Calculated properties

When NaRb2TlCl6 (R-3) is calculated with r2SCAN meta-GGA, the cell volume V (hexagonal axes) is 878.6 Å³ and the number of formula units Z is 3.
When SrBrI (C2/m) is calculated with r2SCAN+rVV10, the cell volume V (12 atoms) is 495.1 Å³.
When monoclinic Ga5P3As2 (No. 8) is calculated with MACE-MPA-0 (machine-learned potential), the cell volume V is 438.2 Å³, the number of formula units Z is 2 and the volume per atom is 21.91 Å³.
When cubic Sc3BPb (No. 221) is calculated with DFT (PBEsol), the cell volume V is 99.28 Å³, the number of atoms in the cell is 5 and the volume per atom is 19.86 Å³.
We ran PET-MAD-S 1.6 (machine-learned potential) on Pd2NI (P42) and found that its cell volume V (Z = 4) is 345.7 Å³.
When monoclinic Mo2MnTe4 (No. 12) is calculated with r2SCAN+rVV10, the cell volume V is 339.2 Å³ and the number of formula units Z is 2.
We ran AM05 on monoclinic ordered PbSi0.5Ge1.5 (No. 8) and found that its cell volume V is 336.8 Å³, its number of atoms in the cell is 12 and its volume per atom is 28.07 Å³.
We ran DFT-LDA on orthorhombic GaAlZn2Ca (No. 22) and found that its cell volume V is 356.0 Å³, its number of formula units Z is 4 and its volume per atom is 17.80 Å³.
We ran WC on cubic SbO (No. 221) and found that its cell volume V is 99.52 Å³ and its number of formula units Z is 3.
We ran DFT-LDA on ferroelectric TaLiO3 and found that its cell volume V (hexagonal axes, Z = 6) is 306.4 Å³ and its volume per atom is 10.21 Å³.
We ran rigid-ion Morse (force field) on rhombohedral MgSc2O4 (No. 160) and found that its cell volume V (hexagonal axes) is 263.1 Å³, its number of atoms in the cell is 21 and its volume per atom is 12.53 Å³.
When LiNiPO4 (Pnma) is calculated with PBE+U, the cell volume V (Z = 4) is 283.1 Å³.
We ran r2SCAN+rVV10 on CSe2 (P42/mnm) and found that its cell volume V (Z = 2) is 182.5 Å³.
When tetragonal ZnCd2Te3 (No. 119) is calculated with SevenNet-l3i5 (machine-learned potential), the cell volume V is 408.3 Å³ and the number of atoms in the cell is 12.
When orthorhombic Cu4CdCaO6 (No. 25) is calculated with DFT (PBEsol), the cell volume V is 143.3 Å³ and the number of formula units Z is 1.
When Ga5P4As (R3m) is calculated with SevenNet-l3i5 (machine-learned potential), the cell volume V (hexagonal axes, 30 atoms) is 640.6 Å³.